SevenNet-l3i5 (machine-learned potential) run on KBiF6 (space group R-3, #148) finished: elastic stiffness constant C44 = 4.86 GPa, Poisson's ratio (Hill) = 0.321, polycrystalline longitudinal sound velocity = 2.202 km s⁻¹, transverse elastic wave velocity in the polycrystal = 1.132 km s⁻¹, Debye temperature (elastic) = 145.6 K
DFT-PBEsol run on BaCaAu2Bi2 (space group P-3m1) finished: elastic stiffness constant C44 = 23.16 GPa, Poisson's ratio (Hill) = 0.283, polycrystalline longitudinal sound velocity = 2.856 km s⁻¹, transverse elastic wave velocity in the polycrystal = 1.572 km s⁻¹, Debye temperature (elastic) = 170.9 K
PET-OMat-S (machine-learned potential) run on Eu3MgPt4 (space group P4/mmm, #123) finished: elastic stiffness constant C44 = 32.01 GPa, Poisson's ratio (Hill) = 0.359, polycrystalline longitudinal sound velocity = 3.041 km s⁻¹, transverse elastic wave velocity in the polycrystal = 1.425 km s⁻¹, Debye temperature (elastic) = 172.1 K
PET-MAD-S 1.6 (machine-learned potential) run on Mg4PtPdGe2 (space group P-6m2, #187) finished: elastic stiffness constant C44 = 39.24 GPa, Poisson's ratio (Hill) = 0.268, polycrystalline longitudinal sound velocity = 4.574 km s⁻¹, transverse elastic wave velocity in the polycrystal = 2.576 km s⁻¹, Debye temperature (elastic) = 326.3 K
DFT (r2SCAN) run on CdHg5S5Se (space group P3m1, #156) finished: elastic stiffness constant C44 = 12.20 GPa, Poisson's ratio (Hill) = 0.382, polycrystalline longitudinal sound velocity = 3.285 km s⁻¹, transverse elastic wave velocity in the polycrystal = 1.437 km s⁻¹, Debye temperature (elastic) = 161.7 K
DFT-PBEsol run on Cd2SnS2Se (space group P3m1, #156) finished: elastic stiffness constant C44 = 34.07 GPa, Poisson's ratio (Hill) = 0.324, polycrystalline longitudinal sound velocity = 4.228 km s⁻¹, transverse elastic wave velocity in the polycrystal = 2.157 km s⁻¹, Debye temperature (elastic) = 257.7 K
PET-OMAD-S (machine-learned potential) run on Ge8Si7C (space group R3m, #160) finished: elastic stiffness constant C44 = 41.51 GPa, Poisson's ratio (Hill) = 0.260, hardness (Vickers, empirical estimate) = 6.993 GPa, polycrystalline longitudinal sound velocity = 5.916 km s⁻¹, transverse elastic wave velocity in the polycrystal = 3.368 km s⁻¹, Debye temperature (elastic) = 410.1 K
MACE-MPA-0 (machine-learned potential) run on CaMg2Hf9O3 (space group P-3m1, #164) finished: elastic stiffness constant C44 = 54.49 GPa, Poisson's ratio (Hill) = 0.280, polycrystalline longitudinal sound velocity = 4.269 km s⁻¹, transverse elastic wave velocity in the polycrystal = 2.359 km s⁻¹, Debye temperature (elastic) = 297.3 K
MACE-MPA-0 (machine-learned potential) run on VFeCoGe (space group P4mm, #99) finished: elastic stiffness constant C44 = 94.95 GPa, Poisson's ratio (Hill) = 0.375, polycrystalline longitudinal sound velocity = 4.962 km s⁻¹, transverse elastic wave velocity in the polycrystal = 2.222 km s⁻¹, Debye temperature (elastic) = 327.3 K
PET-OMat-S (machine-learned potential) run on FeCu3Ni3 (space group R3m, #160) finished: elastic stiffness constant C44 = 58.49 GPa, Poisson's ratio (Hill) = 0.320, polycrystalline longitudinal sound velocity = 5.348 km s⁻¹, transverse elastic wave velocity in the polycrystal = 2.754 km s⁻¹, Debye temperature (elastic) = 409.4 K
DFT-PBEsol run on MgTiPtZn (space group F-43m, #216) finished: elastic stiffness constant C44 = 91.38 GPa, Drude ħω_p (rms average over x, y and z) = 2.507 eV, bulk resistivity × MFP, directional mean = 20.36 10⁻¹⁶ Ω m², Poisson's ratio (Hill) = 0.325, polycrystalline longitudinal sound velocity = 4.761 km s⁻¹, transverse elastic wave velocity in the polycrystal = 2.423 km s⁻¹
MACE-MPA-0 (machine-learned potential) run on Ru2Ga2Ge (space group P-3m1, #164) finished: elastic stiffness constant C44 = 39.76 GPa, Poisson's ratio (Hill) = 0.351, polycrystalline longitudinal sound velocity = 4.767 km s⁻¹, transverse elastic wave velocity in the polycrystal = 2.284 km s⁻¹, Debye temperature (elastic) = 302.8 K
DFT (r2SCAN) run on AgBS2 (space group I-42d, #122) finished: elastic stiffness constant C44 = 17.16 GPa, max. Γ phonon freq. (computed cell) = 647.0 cm^-1, Poisson's ratio (Hill) = 0.384, polycrystalline longitudinal sound velocity = 5.303 km s⁻¹, transverse elastic wave velocity in the polycrystal = 2.298 km s⁻¹, Debye temperature (elastic) = 306.0 K
PET-OMat-S (machine-learned potential) run on Sc4PdNi3 (space group R-3m, #166) finished: elastic stiffness constant C44 = 33.72 GPa, Poisson's ratio (Hill) = 0.345, polycrystalline longitudinal sound velocity = 5.147 km s⁻¹, transverse elastic wave velocity in the polycrystal = 2.504 km s⁻¹, Debye temperature (elastic) = 329.1 K
PET-MAD-S 1.6 (machine-learned potential) run on Pt2ZnIn2 (space group P-3m1), at 8 GPa finished: elastic stiffness constant C44 = 67.92 GPa, Poisson's ratio (Hill) = 0.354, polycrystalline longitudinal sound velocity = 4.275 km s⁻¹, transverse elastic wave velocity in the polycrystal = 2.030 km s⁻¹, Debye temperature (elastic) = 261.9 K
PET-OMAD-S (machine-learned potential) run on CuSn2Sb (space group R3m, #160) finished: elastic stiffness constant C44 = 22.79 GPa, Poisson's ratio (Hill) = 0.365, polycrystalline longitudinal sound velocity = 3.400 km s⁻¹, transverse elastic wave velocity in the polycrystal = 1.568 km s⁻¹, Debye temperature (elastic) = 183.1 K
PET-OMat-S (machine-learned potential) run on CsFe2Sb2 (space group I4/mmm, #139) (remark: doubtful: it relaxed to a cell whose proportions differ from the given one's by over 8%) finished: elastic stiffness constant C44 = 20.29 GPa, Poisson's ratio (Hill) = 0.283, polycrystalline longitudinal sound velocity = 2.862 km s⁻¹, transverse elastic wave velocity in the polycrystal = 1.574 km s⁻¹, Debye temperature (elastic) = 175.8 K
DFT-PBEsol run on LiHoO2 (space group R-3m, #166) finished: elastic stiffness constant C44 = 30.37 GPa, largest atomic spin magnetic moment = 3.846 μ_B, Poisson's ratio (Hill) = 0.300, polycrystalline longitudinal sound velocity = 4.499 km s⁻¹, transverse elastic wave velocity in the polycrystal = 2.406 km s⁻¹, Debye temperature (elastic) = 351.1 K
Stillinger-Weber (force field) run on CdHgSTe (space group P3m1, #156) finished: elastic stiffness constant C44 = 21.16 GPa, Poisson's ratio (Hill) = 0.308, polycrystalline longitudinal sound velocity = 3.350 km s⁻¹, transverse elastic wave velocity in the polycrystal = 1.764 km s⁻¹, Debye temperature (elastic) = 191.2 K
MACE-MPA-0+D3(BJ) (machine-learned potential) run on Ag2TeI6 (space group P-31m, #162) finished: elastic stiffness constant C44 = 3.79 GPa, Poisson's ratio (Hill) = 0.307
DFT (LDA) run on Rb2SiH6 (space group Fm-3m, #225) finished: elastic stiffness constant C44 = 13.48 GPa, Poisson's ratio (Hill) = 0.282, polycrystalline longitudinal sound velocity = 3.797 km s⁻¹, transverse elastic wave velocity in the polycrystal = 2.092 km s⁻¹, Debye temperature (elastic) = 293.0 K
PET-OMat-S (machine-learned potential) run on MgZn2SeTe2 (space group P3m1, #156) finished: elastic stiffness constant C44 = 15.94 GPa, Poisson's ratio (Hill) = 0.311, polycrystalline longitudinal sound velocity = 3.768 km s⁻¹, transverse elastic wave velocity in the polycrystal = 1.972 km s⁻¹, Debye temperature (elastic) = 213.8 K
DFT-PBEsol run on RbZnAs (space group P6_3/mmc, #194) finished: elastic stiffness constant C44 = 14.85 GPa, max. Γ phonon freq. (computed cell) = 236.1 cm^-1, Poisson's ratio (Hill) = 0.219, polycrystalline longitudinal sound velocity = 3.812 km s⁻¹, transverse elastic wave velocity in the polycrystal = 2.287 km s⁻¹, Debye temperature (elastic) = 248.7 K
PET-OMat-S (machine-learned potential) run on MnPt4Ni3 (space group I4/mmm, #139) finished: elastic stiffness constant C44 = 106.7 GPa, Poisson's ratio (Hill) = 0.271, polycrystalline longitudinal sound velocity = 4.069 km s⁻¹, transverse elastic wave velocity in the polycrystal = 2.280 km s⁻¹, Debye temperature (elastic) = 316.7 K